DFT results

crystal	space group	functional	unit cell volume (hexagonal axes, 42 atoms) [Å³]
Ba3Ir2O9	R-3m, rhombohedral	r²SCAN	587.2